Calculations on Na2SO4 (Cmcm) with r²SCAN yield a unit cell volume of 344.7 Å³ and a number of formula units Z of 4. Calculations on Sn3Ge6Si5 (R3m) with GGA-PBEsol yield a unit cell volume (hexagonal axes) of 1010 Å³, a number of atoms in the cell of 42 and a volume per atom of 24.05 Å³. With r²SCAN, we obtain for Na2MoO4 (R-3) a unit cell volume (hexagonal axes, Z = 18) of 2271 Å³. Calculations on In2TiF6 (C2/m) with r²SCAN (remark: doubtful: it relaxed to a cell whose proportions differ from the given one's by over 8%) yield a unit cell volume of 324.1 Å³ and a number of atoms in the cell of 18. Calculations on Pb2RuGeO6 (I4/m) with MACE-MPA-0 (machine-learned potential) yield a unit cell volume (Z = 2) of 247.7 Å³. With GGA-PBEsol, we obtain for RuCoCuAl (F-43m) a unit cell volume (Z = 4) of 193.6 Å³. With AM05, we obtain for AlB2-type TiB2 a unit cell volume (3 atoms) of 25.02 Å³ and a volume per atom of 8.340 Å³. With PET-OMat-S (machine-learned potential), we obtain for Hf5W (P4/mmm) a unit cell volume of 128.2 Å³ and a number of atoms in the cell of 6.